PbCdZn4BeIn8Se20 (space group No. 82), Ag in an interstitial position (Ag_i) by r²SCAN+rVV10 -> interstitial silver binding energy 0.08 eV, relaxation volume Ω_rel of an interstitial silver atom 33.6 Å3, change in total cell magnetisation on addition of one silver atom 0.99 μB